DFT results

DFT (r2SCAN) gives LaPd2Ge (Pnma) an E_form of -0.91 eV per atom.

r2SCAN+U gives MgFe4(PO4)4 (P1) an E_form of -2.23 eV per atom.

DFT (r2SCAN) predicts that Pb2LaTaO6 (R-3) has an E_form of -2.57 eV per atom.

hybrid DFT (HSE06) predicts that Ba4Zn2As3P (Cm) has an E_form of -1.10 eV per atom.

r2SCAN+U gives YMg30VO32 (P4/mmm) an E_form of -2.97 eV per atom.

DFT (r2SCAN) gives Fr3PdF7 (P4/mbm) an E_form of -2.40 eV per atom.

PET-OMat-S (machine-learned potential) gives Y5PtSe4 (I4/mmm) an E_form of -1.66 eV per atom.

DFT (r2SCAN) gives LaTa2O6 (P4/mmm) an E_form of -3.29 eV per atom.

DFT (PBEsol) predicts that Cs4CrSiBr12 (R-3m) has an E_form of -1.35 eV per atom.

vdW-DF-cx gives Heusler Mn2VAl (Fm-3m) an E_form of -0.32 eV per atom.

DFT (r2SCAN) predicts that Ba3Pd2O7 (I4/mmm) has an E_form of -1.78 eV per atom.

TM gives Ni8AuPdSn2 (P3m1) (remark: doubtful: it includes the strain energy of another functional's geometry) an E_form of -0.10 eV per atom.

r2SCAN+rVV10 gives RuSi4P4 (P1) an E_form of -0.42 eV per atom.

DFT (r2SCAN) gives Sc5Mo2 (I4/mmm) an E_form of 0.05 eV per atom.

DFT (r2SCAN) predicts that Sr3Pd2Cu (Pnma) has an E_form of -0.43 eV per atom.

DFT (r2SCAN) gives HfIrAuZn (I-4m2) an E_form of -0.56 eV per atom.

DFT (r2SCAN) predicts that Ga2Al2Sn (P4/mbm) has an E_form of 0.16 eV per atom.

DFT (PBEsol) gives LuScSe2 (P-3m1) (4 + 4 superlattice) an E_form of -1.68 eV per atom.

DFT (r2SCAN) predicts that Pt4Au (Immm) has an E_form of 0.04 eV per atom.

DFT (r2SCAN) gives Ba2AcPaN4 (P2/m) an E_form of -1.27 eV per atom.

r2SCAN+rVV10 gives Au2RuSe3 (Pm) an E_form of -0.23 eV per atom.

r2SCAN+rVV10 predicts that CsBeSbTe3 (P21/m) has an E_form of -0.55 eV per atom.

DFT (r2SCAN) predicts that La2CuTi3O10 (I-4m2) has an E_form of -3.17 eV per atom.

r2SCAN+rVV10 gives Ce4C2I2Br3 (C2/m) an E_form of -1.47 eV per atom.

DFT-LDA gives ScAgHfS4 (Imma) (remark: doubtful: it includes the strain energy of another functional's geometry) an E_form of -1.51 eV per atom.

DFT (r2SCAN) gives Ti2TaVN6 (Cmcm) an E_form of -1.16 eV per atom.

DFT (r2SCAN) gives Rb2CdO2 (Pbcn) an E_form of -1.25 eV per atom.

TM predicts that Co2Cu7Sn3 (P3m1) (remark: doubtful: it includes the strain energy of another functional's geometry) has an E_form of 0.00 eV per atom.

hybrid DFT (HSE06) gives Zr2PtNiGe2 (R3m) an E_form of -1.03 eV per atom.

r2SCAN+U+rVV10 predicts that C5H18N2O21Se6V3 (P1) has an E_form of -0.93 eV per atom.

WC gives ZnNi2Ga (P4/mmm) an E_form of -0.35 eV per atom.

DFT (r2SCAN) predicts that Ca3Rh4Ge4 (I-43m) has an E_form of -0.83 eV per atom.